First-principles data

Within BEEF-vdW, Sr2SI2 (R-3m) is found to have a unit cell volume (hexagonal axes, 15 atoms) of 598.4 Å³ and a volume per atom of 39.90 Å³.

Within DFT (PBEsol), xenotime YPO4 (I41/amd) is found to have a unit cell volume (Z = 4) of 284.6 Å³ and a volume per atom of 11.86 Å³.

Sr3CaMnO6 (R-3c) was studied in r2SCAN+U, where its cell volume V (hexagonal axes) equals 914.1 Å³ and its number of formula units Z equals 6.

rutile stannic oxide was studied in PET-OMat-S+D3(BJ) (machine-learned potential), where its cell volume (Z = 2) equals 74.53 Å³.

Within DFT (r2SCAN), Zn3O2 (I-4m2) is found to have a unit cell volume (160 atoms) of 1989 Å³.

Within r2SCAN+rVV10, Pt2K4Rb5C4I5 (C2/m) is found to have a cell volume (Z = 2) of 1466 Å³.

Within DFT (r2SCAN), InAuPdBi (F-43m) is found to have a unit cell volume (16 atoms) of 343.3 Å³.

Within WC, Ga3BSb4 (R3m) is found to have a cell volume (hexagonal axes) of 632.0 Å³ and a number of atoms in the cell of 24.

InMg14LiS16 (I4/mmm) was studied in hybrid DFT (HSE06), where its unit-cell volume (64 atoms) equals 1132 Å³.

InCsCl2 (R-3m) was studied in LAK, where its unit cell volume (hexagonal axes) equals 459.4 Å³ and its number of atoms in the cell equals 12.

CdBa4O5 (I4/mmm) was studied in DFT (PBE), where its conventional cell volume (Z = 2) equals 416.1 Å³.

Within r2SCAN+rVV10, SnAl2MgS5 (P-3m1) is found to have a unit-cell volume of 394.2 Å³, a number of formula units Z of 2 and a volume per atom of 21.90 Å³.

ordered GaTe0.5Se0.5 (R3m) was studied in PET-MAD-S 1.6+D3(BJ) (machine-learned potential), where its cell volume (hexagonal axes) equals 327.4 Å³ and its number of atoms in the cell equals 12.

Li7P5 (R3m) was studied in LAK, where its unit cell volume (hexagonal axes) equals 609.1 Å³ and its number of formula units Z equals 3.

Zr3Mn2O8 (P4_332) was studied in r2SCAN+U, where its cell volume equals 706.7 Å³, its number of formula units Z equals 4 and its volume per atom equals 13.59 Å³.

ordered TlBr0.5Cl0.5 (P4/mmm) was studied in optB88-vdW, where its unit-cell volume equals 120.2 Å³ and its number of atoms in the cell equals 4.

ZrTi2N3 (I4/mmm) was studied in DFT (PBEsol), where its unit cell volume equals 123.4 Å³, its number of atoms in the cell equals 12 and its volume per atom equals 10.28 Å³.

Hg3As2I2 (C2/m) was studied in MACE-MPA-0+D3(BJ) (machine-learned potential), where its unit cell volume equals 431.4 Å³, its number of formula units Z equals 2 and its volume per atom equals 30.81 Å³.

Within DFT (r2SCAN), SnGaIr (Cmce) is found to have a unit cell volume of 445.4 Å³ and a number of atoms in the cell of 24.

Within DFT (PBEsol), Cr5Ti (C2/m) is found to have a volume of the unit cell of 141.4 Å³ and a number of formula units Z of 2.

Within DFT (PBEsol), Mn4CaGe6 (I-42m) is found to have a volume of the unit cell (Z = 2) of 348.3 Å³.

Within DFT (PBE), CuScKO3 (Imm2) is found to have a unit cell volume (12 atoms) of 154.3 Å³ and a volume per atom of 12.86 Å³.

Within DFT (PBE), Be5Li2H12 (I-4) is found to have a unit cell volume (38 atoms) of 327.2 Å³ and a volume per atom of 8.610 Å³.

Within r2SCANh, gamma-CuI (F-43m) is found to have a unit-cell volume of 220.2 Å³, a number of atoms in the cell of 8 and a volume per atom of 27.53 Å³.